Simulation summary

monoclinic Ag2P2O7 in C2/m by r²SCAN -> conventional cell volume (Z = 2) 278.9 Å³
trigonal RuRh2Al3 in P-3m1 by SevenNet-l3i5 (machine-learned potential) -> conventional cell volume (Z = 1) 81.12 Å³, volume per atom 13.52 Å³
cubic LiAg in Fd-3m by PET-OMAD-S (machine-learned potential) -> conventional cell volume 510.9 Å³, number of formula units Z 16
Fe4Mn in Fmmm by GGA-PBEsol -> conventional cell volume (Z = 4) 215.5 Å³
trigonal ScGaAl2N4 in P3m1 by r²SCAN -> conventional cell volume 93.15 Å³, number of formula units Z 1
tetragonal Sc2NiCu in P4/mmm by r²SCAN -> conventional cell volume 64.96 Å³, number of formula units Z 1
defect chalcopyrite ZnGa2Se4 by DFT-LDA -> conventional cell volume 318.1 Å³, number of atoms in the cell 14, volume per atom 22.72 Å³
monoclinic Ta5Mo2 in C2/m by GGA-PBEsol -> conventional cell volume 236.6 Å³, number of atoms in the cell 14, volume per atom 16.90 Å³
tetragonal CuCr2O4 in I41/amd by HSE06+D3 -> conventional cell volume 275.5 Å³, number of atoms in the cell 28
Y2Sc2As3S in Cmmm by HISS -> conventional cell volume 349.8 Å³, number of formula units Z 2
monoclinic TaTiHf2Nb2Si4 in P2/m by GGA-PBEsol -> conventional cell volume 160.4 Å³, number of formula units Z 1
cubic Zn3As2 in Pn-3m by PBE+D3(BJ) -> conventional cell volume (Z = 2) 203.2 Å³, volume per atom 20.32 Å³
triclinic Ta8Mo4AsSe23 in P1 by r²SCAN+rVV10 -> conventional cell volume 775.8 Å³, number of atoms in the cell 36
Hf3TiC2N2 in P4mm by MACE-MPA-0 (machine-learned potential) -> conventional cell volume 93.04 Å³, number of formula units Z 1
monoclinic GdNbSe4 in C2/c by GGA-PBEsol -> conventional cell volume 579.3 Å³, number of atoms in the cell 24
hexagonal Ca5Ir3S9O3 in P-62m by r²SCAN (remark: doubtful) -> conventional cell volume (20 atoms) 400.8 Å³
trigonal LaMgNi2Ga2 in P-3m1 by PET-OMat-S (machine-learned potential) -> conventional cell volume 109.7 Å³, number of formula units Z 1
GaGe2Sb in I-42d by r²SCAN+rVV10 -> conventional cell volume 411.0 Å³, number of formula units Z 4, volume per atom 25.69 Å³
BaMn2Bi2 in I4/mmm by r²SCAN (remark: not the ground state; doubtful: it relaxed to a cell whose proportions differ from the given one's by over 8%) -> conventional cell volume (10 atoms) 305.8 Å³
ScZnInO4 in R3m by SevenNet-l3i5 (machine-learned potential) -> conventional cell volume (hexagonal axes, Z = 3) 274.9 Å³
tetragonal Sc4HfZrCo6 in I4/mmm by HSE -> conventional cell volume 396.5 Å³, number of atoms in the cell 24
Sc2S2Se in Immm by MACE-MPA-0 (machine-learned potential) -> conventional cell volume 228.7 Å³, number of atoms in the cell 10
trigonal CrMo4Ni in P3m1 by GGA-PBEsol -> conventional cell volume (6 atoms) 84.94 Å³
tetragonal ReAlSi in I4mm by r²SCAN -> conventional cell volume (Z = 2) 80.82 Å³